r2SCAN predicts that Li9Rh7B4 (space group Cmmm) has a unit cell volume (40 atoms) of 460.8 Å³.
r2SCAN predicts that PtTiS2 (space group P3m1) has a unit cell volume (Z = 1) of 70.56 Å³ and a volume per atom of 17.64 Å³.
PBEsol gives PtAl4Sn (space group P4/mmm) a unit cell volume (Z = 1) of 118.0 Å³.
PBE+D3(BJ) predicts that Zr3SSe5 (space group Cm) has a unit cell volume of 431.4 Å³ and a number of formula units Z of 2.
PBEsol predicts that Al (space group Fm-3m) has a unit cell volume of 64.66 Å³, a number of atoms in the cell of 4 and a volume per atom of 16.16 Å³.
r2SCAN gives U5ON3 (space group P3m1) a unit cell volume (Z = 1) of 134.5 Å³.
PBEsol predicts that AlYLu2O6 (space group R32) has a unit cell volume (hexagonal axes, Z = 3) of 388.9 Å³ and a volume per atom of 12.96 Å³.
HSE06+D3 gives Be5SeS4 (space group R3m) a unit cell volume (hexagonal axes) of 429.3 Å³ and a number of formula units Z of 3.
Stillinger-Weber (force field) predicts that CdZnS2 (space group R3m) has a unit cell volume (hexagonal axes) of 531.5 Å³ and a number of formula units Z of 6.
PBE gives platinum diphosphide (space group C2/c) a unit cell volume of 205.5 Å³, a number of formula units Z of 4 and a volume per atom of 17.12 Å³.
LDA predicts that Mg3RhAg2 (space group P4/mmm) has a unit cell volume of 96.07 Å³ and a number of formula units Z of 1.
r2SCAN gives Fe2Hg3Se2 (space group I4/mmm) a unit cell volume (Z = 2) of 364.3 Å³ and a volume per atom of 26.02 Å³.
PET-OMat-S (machine-learned potential) gives Co4ZnIn3 (space group P4/mmm) a unit cell volume of 115.0 Å³ and a number of atoms in the cell of 8.
r2SCANh gives Cu12Hg5InSn5BSe18S6 (space group P1) a unit cell volume (Z = 1) of 1106 Å³ and a volume per atom of 23.04 Å³.
r2SCAN+U predicts that Ca2NiTeO6 (space group P21/c) has a unit cell volume (20 atoms) of 232.4 Å³ and a volume per atom of 11.62 Å³.
r2SCAN+D3(BJ) predicts that I2Br (space group C2) has a unit cell volume of 485.8 Å³ and a number of formula units Z of 4.
MS2 gives MgZrPdCu (space group F-43m) a unit cell volume (Z = 4) of 264.9 Å³.
r2SCAN predicts that HfTiAg (space group I4mm) has a unit cell volume of 112.3 Å³ and a number of formula units Z of 2.
MS2 predicts that Hf2SiB6 (space group P6/mmm) has a unit cell volume (9 atoms) of 86.63 Å³ and a volume per atom of 9.626 Å³.
HSE06 predicts that BaPb2F6 (space group Immm) has a unit cell volume of 329.9 Å³ and a number of atoms in the cell of 18.
r2SCAN predicts that MgMnPd (space group P4/nmm) has a unit cell volume (6 atoms) of 97.62 Å³.
rigid-ion Morse (force field) predicts that Ba3ZrTi2O9 (space group Pmm2) (remark: doubtful) has a unit cell volume (Z = 1) of 203.0 Å³.
PBE gives La2Co17 (space group R-3m) a unit cell volume (hexagonal axes, Z = 3) of 751.8 Å³ and a volume per atom of 13.19 Å³.
r2SCAN+U+rVV10 predicts that Sn2VO6 (space group C2/m) has a unit cell volume (Z = 2) of 219.2 Å³.